According to Boltzmann equation in r2SCAN+U, with O's mass set to 32, MnPd3O6 in Cmmm (temperature: 300, mass of: O, mass: 32.0) (remark: without scattering by spins) has an orientation-averaged phonon thermal conductivity at room temperature from the Boltzmann transport equation using r²SCAN+U and a modified mass for one element of 17.94 W/(m·K), a lattice thermal conductivity along the most conductive direction at room temperature from the Boltzmann transport equation (r2SCAN+U, atomic mass of one element changed) of 22.88 W/(m·K), a r2SCAN+U BTE phonon thermal conductivity κ$_{ph}$ in the direction of poorest heat conduction at room temperature, with one element's atomic mass changed of 13.48 W/(m·K), a r²SCAN+U Boltzmann-transport phonon thermal conductivity anisotropy factor (maximum/minimum) at room temperature with one element's atomic mass altered of 1.70, a directionally averaged lattice thermal conductivity of the isotopically pure crystal at room temperature from the Boltzmann transport equation using r²SCAN+U, with an altered atomic mass for one element of 18.26 W/(m·K) and a lattice thermal conductivity along the a axis at room temperature from the Boltzmann transport equation using r²SCAN+U, with the mass of one element altered of 17.46 W/(m·K).